Q: What does r²SCAN + spin-orbit coupling give for tetragonal Fr2MnH5 (I4mm)?
A: The magnetocrystalline anisotropy energy per unit volume is 0.47 MJ/m³ and the magneto-crystalline anisotropy energy E$_{MCA}$ is 0.57 meV per magnetic atom.

Task: estimate the r²SCAN + spin-orbit coupling result for manganese gallium sulfide (P$\bar{4}$2m).
Answer: magnetocrystalline anisotropy energy per unit volume -0.020 MJ/m³ and magneto-crystalline anisotropy energy E$_{MCA}$ -0.019 meV per magnetic atom